Computed values

crystal, space group, theory, remark, result
CsYZnSe3, Cmcm, HSE06 hybrid DFT, -, unit-cell volume (Z = 4) 740.8 Å³
La2TiZnBi2O2, P-4m2, SevenNet-l3i5 (machine-learned potential), -, volume of the conventional unit cell (8 atoms) 180.1 Å³
HfWO5, "Pmma, No. 51", WC, -, unit cell volume (Z = 2) 175.1 Å³
Nb6Hg2Zn, I4/mmm, DFT (PBEsol), -, cell volume 319.7 Å³; number of atoms in the cell 18
InGaP2, "P3m1, No. 156", vdW-DF, -, unit-cell volume (4 atoms) 100.6 Å³
InCoS2, R-3m, r2SCAN meta-GGA, -, volume of the unit cell (hexagonal axes) 221.9 Å³; number of formula units Z 3
ZnO (zinc oxide), -, revPBE+D3, -, unit-cell volume 48.32 Å³; number of formula units Z 2
AgRhS2, P3m1, SevenNet-l3i5 (machine-learned potential), -, unit cell volume (4 atoms) 75.40 Å³; volume per atom 18.85 Å³
Sn2GeC7, "Imm2, No. 44", PET-OMat-S (machine-learned potential), -, unit-cell volume 238.5 Å³; number of atoms in the cell 20; volume per atom 11.92 Å³
Ba3Ti2O7, "Fmm2, No. 42", HSE06 hybrid DFT, -, unit cell volume (48 atoms) 686.4 Å³; volume per atom 14.30 Å³
Zn4N, "Pm-3m, No. 221", r2SCAN meta-GGA, -, volume of the conventional unit cell (Z = 1) 69.67 Å³
Li2Te (lithium telluride), "Pnma, No. 62", HSE06 hybrid DFT, -, unit cell volume (12 atoms) 253.3 Å³; volume per atom 21.11 Å³
Ti2GaC, "R3m, No. 160", r2SCAN meta-GGA, -, unit cell volume (hexagonal axes) 163.7 Å³; number of atoms in the cell 12
NiRhBi4, "P2/m, No. 10", r2SCAN+rVV10, -, cell volume V (6 atoms) 144.6 Å³
Ba3La2MoO9, P-3m1, r2SCAN meta-GGA, -, volume of the conventional unit cell 258.9 Å³; number of atoms in the cell 15
SrIrRh, Imma, DFT (PBEsol), -, unit cell volume (Z = 4) 222.1 Å³
Cd4SnAs4, "P-43m, No. 215", r2SCAN+rVV10, -, cell volume (Z = 1) 240.3 Å³; volume per atom 26.70 Å³
RuCo2NiSi8, "Cmmm, No. 65", GFN1-xTB (tight binding), doubtful: it relaxed to a cell whose proportions differ from the given one's by over 8%, unit-cell volume (24 atoms) 353.8 Å³; volume per atom 14.74 Å³
BaZnS2, "Pnma, No. 62", r2SCAN meta-GGA, -, unit cell volume 397.9 Å³; number of atoms in the cell 16; volume per atom 24.87 Å³
HfRh6Sn, "P4/mmm, No. 123", mBEEF, -, unit-cell volume 118.2 Å³; number of formula units Z 1
tetragonal ADA (ammonium dihydrogen arsenate), -, PBE+D3, -, volume of the unit cell (48 atoms) 453.6 Å³; volume per atom 9.450 Å³
Li2CuSn2, I41/amd, r2SCAN+rVV10, -, volume of the conventional unit cell (20 atoms) 371.0 Å³
millerite (nickel(II) sulfide), "R3m, No. 160", revPBE+D3, D3 may have made this false, unit cell volume (hexagonal axes) 237.6 Å³; number of formula units Z 9
CrFe2Co2B5, "P21/m, No. 11", r2SCAN meta-GGA, -, unit-cell volume 159.0 Å³; number of formula units Z 2
SrAu2Te2, "I4/mmm, No. 139", DFT-LDA, -, unit cell volume (Z = 2) 254.3 Å³
MgB2C2, "Pnnm, No. 58", CHGNet 0.3.0 (machine-learned potential), -, cell volume 94.50 Å³; number of atoms in the cell 10
Mn2Sn, "P4/nmm, No. 129", r2SCAN+rVV10, -, volume of the unit cell (Z = 2) 110.8 Å³
Rb2Ag2GeSe4, "Fddd, No. 70", r2SCAN+rVV10, -, unit cell volume 2063 Å³; number of formula units Z 8
Y4IrCuZn2, "R-3m, No. 166", r2SCAN meta-GGA, -, unit cell volume (hexagonal axes) 512.3 Å³; number of formula units Z 3; volume per atom 21.35 Å³
VMn2Hf, Fm-3m, MACE-MPA-0 (machine-learned potential), -, volume of the conventional unit cell 219.1 Å³; number of atoms in the cell 16
V3WRu2, P4/mmm, SG4, -, volume of the unit cell 81.20 Å³; number of atoms in the cell 6
Nb2Pd, "C2/m, No. 12", MACE-MPA-0 (machine-learned potential), -, conventional cell volume (Z = 2) 101.8 Å³